r2SCAN run on Cl₅Rb₂Ti (P4/mmm) finished: unit cell volume (8 atoms) = 248.0 Å³, volume per atom = 31.00 Å³
r²SCAN+rVV10 run on MgHf(BO3)2 (R-3) finished: cell volume (hexagonal axes) = 291.3 Å³, number of atoms in the cell = 30, volume per atom = 9.710 Å³
r²SCAN+rVV10 run on HgKSbSr (F4̄3m) finished: unit cell volume = 517.9 Å³, number of atoms in the cell = 16, volume per atom = 32.37 Å³
r2SCAN run on trithallium phosphate (P6₃) finished: conventional cell volume = 320.2 Å³, number of formula units Z = 2